DFT results

compound, symmetry, theory, energy of formation [eV/atom]
orthorhombic Cu7 La1 Ni5, Imm2, r²SCAN, -0.07
Ba2SeF2, I4/mmm, r2SCAN+rVV10, -3.48
monoclinic Ge1 Mn1 Ti6, P2_1/m, r²SCAN, -0.23
triclinic Au2 S1 Se3 Si1 Sr1, P1, AM05, -0.68
rhombohedral Cs2 F12 Li1 Ti3, R-3m, r2SCAN+U, -3.56
orthorhombic Cu2 Mo1 Rh2 W1, Imm2, r²SCAN, 0.21
tetragonal Al1 Ga1 Mg1 Pd5, I4mm, MS0, -0.79
monoclinic Ni1 O6 V2, C2/c, r2SCAN+U, -2.11